Calculated properties

According to r²SCAN, ZrAgSn [Pnma] has a formation enthalpy of -0.31 eV atom⁻¹.